DFT results

Compound; Symmetry; Functional; Unit cell volume (hexagonal axes, 15 atoms) [Å³]
rhombohedral Hf₂AsTe₂; R3̄m, rhombohedral; DFT (r2SCAN); 401.6